Formula  Space group  Theory  Result  experiment
Mn5GeB2  I4/mcm  r2SCAN  minimum B–B interatomic distance 1.89 angstrom; minimum manganese–boron bond distance d_min 2.18 angstrom; minimum manganese–germanium bond distance d_min 2.45 angstrom  -
marcasite-type RuSb₂  -  r²SCAN+rVV10  volumetric mass density 8.97 g/cm^3; energy relative to competing phases -153 meV per atom; cohesive energy E_c 4.39 eV per atom  density 9.063 g/cm³ (loellingite, 298 K)